DFT results

We ran DFT-r2SCAN on tetragonal MnCo2Ir [P4/mmm] and found that its largest atomic magnetic moment is 3.46 μ_B, its magnetization is 1.00 T, its abs((N_↑ − N_↓)/(N_↑ + N_↓)) at EF is 42 % and its FM stabilisation energy against the most favourable competing order is -81 meV per magnetic atom.

When NiScO2 [C2/m] is calculated with DFT-r2SCAN, the largest atomic magnetic moment is 0.97 μ_B, the magnetization is 0.00 T and the FM stabilisation energy against the most favourable competing order is -3 meV per magnetic atom.

We ran DFT-r2SCAN on Zr6SnSi2 [P21/m] (remark: the magnetic order is undecided) and found that its largest atomic magnetic moment is 0.21 μ_B, its magnetization is 0.00 T, its abs((N_↑ − N_↓)/(N_↑ + N_↓)) at EF is 13 % and its FM stabilisation energy against the most favourable competing order is -2 meV per magnetic atom.

When triclinic copper(II) orthovanadate [P-1] is calculated with r2SCAN+U, the largest atomic magnetic moment is 0.70 μ_B, the magnetization is 0.00 T and the FM stabilisation energy against the most favourable competing order is -12 meV per magnetic atom.

When Nb3V3O8 [Cm] is calculated with r2SCAN+U, the largest atomic magnetic moment is 2.06 μ_B, the magnetization is 0.00 T and the FM stabilisation energy against the most favourable competing order is -178 meV per magnetic atom.

When monoclinic RaCr2O6 [C2/m] is calculated with r2SCAN+U, the largest atomic magnetic moment is 0.86 μ_B and the magnetization is 0.17 T.

When tetragonal FeZn2 [I4/mmm] is calculated with DFT-r2SCAN, the largest atomic magnetic moment is 2.80 μ_B, the magnetization is 0.77 T, the abs((N_↑ − N_↓)/(N_↑ + N_↓)) at EF is 33 % and the FM stabilisation energy against the most favourable competing order is 22 meV per magnetic atom.

We ran DFT-r2SCAN on orthorhombic Na2Ir3O9 [Cmcm] and found that its largest atomic magnetic moment is 0.33 μ_B, its magnetization is 0.00 T, its abs((N_↑ − N_↓)/(N_↑ + N_↓)) at EF is 0.00 % and its FM stabilisation energy against the most favourable competing order is -5 meV per magnetic atom.